DFT results

Compound  Symmetry  Theory  in-plane (ab) hole effective mass [m_e]  c-axis hole effective mass [m_e]
Ag3CuS2  R-3m, #166  r2SCAN+rVV10  1.6  0.37